Computed values

Within r2SCAN+rVV10 with HSE06 band edges, I-42d MgGeP2(001) on P63/mmc K3P(10-11), fit 2 is found to have a valence offset (film less substrate) of -0.356 eV and a conduction offset (film less substrate) of 0.857 eV.